DFT (r2SCAN) gives Gd2VO4(PO4) (I-4m2) a DOS effective mass md* of the conduction band of 1.3 m_0, an effective conduction band density of states (300 K) of 3.7e+19 cm⁻³, a ΔE to next CB (same spin) of 0.30 eV, an energy of the opposite-spin conduction band minimum above the CBM of 0.06 eV, an effective mass of holes of 5.8 m_0 and an effective hole mass for density of states calculations of 5.0 m_0.
r²SCAN+rVV10 gives KAgMgCl6 (C2) a DOS effective mass md* of the conduction band of 8.7 m_0, an effective conduction band density of states (300 K) of 6.4e+20 cm⁻³, an effective mass of holes of 5.2 m_0, an effective hole mass for density of states calculations of 6.6 m_0, a valence band effective density of states Nv at 300 K of 4.2e+20 cm⁻³ and a splitting of the top two valence bands of 0.34 eV.
r²SCAN+rVV10 predicts that K3TiS3 (C2/m) has a DOS effective mass md* of the conduction band of 1.6 m_0, an effective conduction band density of states (300 K) of 5.3e+19 cm⁻³, an energy offset of the second conduction band from the first of 0.00 eV, an effective mass of holes of 6.9 m_0, an effective hole mass for density of states calculations of 8.1 m_0 and a valence band effective density of states Nv at 300 K of 5.8e+20 cm⁻³.
r²SCAN+U gives Ba2Mn(OH)6 (P21/c) a DOS effective mass md* of the conduction band of 0.43 m_0, an effective conduction band density of states (300 K) of 7.1e+18 cm⁻³, a ΔE to next CB (same spin) of 1.29 eV, an effective mass of holes of 23 m_0, an effective hole mass for density of states calculations of 12 m_0 and a valence band effective density of states Nv at 300 K of 1e+21 cm⁻³.
r²SCAN+rVV10 gives Ba2YScS5 (Cmc21) a DOS effective mass md* of the conduction band of 0.59 m_0, an effective conduction band density of states (300 K) of 1.1e+19 cm⁻³, an energy offset of the second conduction band from the first of 0.66 eV, an effective mass of holes of 0.89 m_0, an effective hole mass for density of states calculations of 1.0 m_0 and a valence band effective density of states Nv at 300 K of 2.6e+19 cm⁻³.
r²SCAN+U gives KMnScF6 (P-31c) a DOS effective mass md* of the conduction band of 0.48 m_0, an effective conduction band density of states (300 K) of 8.2e+18 cm⁻³, a ΔE to next CB (same spin) of 0.22 eV, an energy of the opposite-spin conduction band minimum above the CBM of 0.34 eV, an effective mass of holes of 38 m_0 and an effective hole mass for density of states calculations of 20 m_0.
r²SCAN+rVV10 predicts that C14H14Zr (Cc) has a DOS effective mass md* of the conduction band of 3.9 m_0, an effective conduction band density of states (300 K) of 1.9e+20 cm⁻³, an energy offset of the second conduction band from the first of 0.09 eV, an effective mass of holes of 32 m_0, an effective hole mass for density of states calculations of 14 m_0 and a valence band effective density of states Nv at 300 K of 1.3e+21 cm⁻³.
r²SCAN+rVV10 gives Na2InPuBr6 (R3) a DOS effective mass md* of the conduction band of 17 m_0, an effective conduction band density of states (300 K) of 1.7e+21 cm⁻³, a ΔE to next CB (same spin) of 0.01 eV, an energy of the opposite-spin conduction band minimum above the CBM of 1.69 eV, an effective hole mass for density of states calculations of 20 m_0 and a valence band effective density of states Nv at 300 K of 2.2e+21 cm⁻³.
DFT (r2SCAN) predicts that RaSrHfSnO6 (F-43m) has a DOS effective mass md* of the conduction band of 0.35 m_0, an effective conduction band density of states (300 K) of 5.2e+18 cm⁻³, an energy offset of the second conduction band from the first of 0.99 eV, an effective mass of holes of 2.1 m_0, an effective hole mass for density of states calculations of 7.0 m_0 and a valence band effective density of states Nv at 300 K of 4.7e+20 cm⁻³.
r²SCAN+U gives Na2CeCrF8 (P-1) a DOS effective mass md* of the conduction band of 4.3 m_0, an effective conduction band density of states (300 K) of 2.2e+20 cm⁻³, a ΔE to next CB (same spin) of 0.31 eV, an energy of the opposite-spin conduction band minimum above the CBM of 0.90 eV, an effective hole mass for density of states calculations of 33 m_0 and a valence band effective density of states Nv at 300 K of 4.8e+21 cm⁻³.
DFT (r2SCAN) predicts that Na5PuO6 (C2/m) has a DOS effective mass md* of the conduction band of 5.7 m_0, an effective conduction band density of states (300 K) of 3.4e+20 cm⁻³, a ΔE to next CB (same spin) of 0.02 eV, an energy of the opposite-spin conduction band minimum above the CBM of 0.16 eV, an effective mass of holes of 4.4 m_0 and an effective hole mass for density of states calculations of 5.1 m_0.
r²SCAN+rVV10 predicts that MgHg3S4 (P-43m) has a DOS effective mass md* of the conduction band of 0.11 m_0, an effective conduction band density of states (300 K) of 8.8e+17 cm⁻³, an energy offset of the second conduction band from the first of 2.47 eV, an effective mass of holes of 0.93 m_0, an effective hole mass for density of states calculations of 2.8 m_0 and a valence band effective density of states Nv at 300 K of 1.2e+20 cm⁻³.
DFT (r2SCAN) gives NaSeO2Cl (P21/m) a DOS effective mass md* of the conduction band of 2.3 m_0, an effective conduction band density of states (300 K) of 8.8e+19 cm⁻³, an energy offset of the second conduction band from the first of 1.56 eV, an effective mass of holes of 4.0 m_0, an effective hole mass for density of states calculations of 7.6 m_0 and a valence band effective density of states Nv at 300 K of 5.3e+20 cm⁻³.
DFT (r2SCAN) gives YBO2Te (Cmc21) a DOS effective mass md* of the conduction band of 1.9 m_0, an effective conduction band density of states (300 K) of 6.5e+19 cm⁻³, an energy offset of the second conduction band from the first of 0.00 eV, an effective mass of holes of 0.55 m_0, an effective hole mass for density of states calculations of 1.5 m_0 and a valence band effective density of states Nv at 300 K of 4.5e+19 cm⁻³.
r²SCAN+rVV10 predicts that C24H20AsI (I-4) has a DOS effective mass md* of the conduction band of 9.9 m_0, an effective conduction band density of states (300 K) of 7.8e+20 cm⁻³, an energy offset of the second conduction band from the first of 0.05 eV, an effective mass of holes of 29 m_0, an effective hole mass for density of states calculations of 27 m_0 and a valence band effective density of states Nv at 300 K of 3.6e+21 cm⁻³.
r²SCAN+rVV10 gives AgInHfTe3 (P21/m) a DOS effective mass md* of the conduction band of 1.3 m_0, an effective conduction band density of states (300 K) of 3.8e+19 cm⁻³, an energy offset of the second conduction band from the first of 0.09 eV, an effective mass of holes of 0.52 m_0, an effective hole mass for density of states calculations of 1.0 m_0 and a valence band effective density of states Nv at 300 K of 2.6e+19 cm⁻³.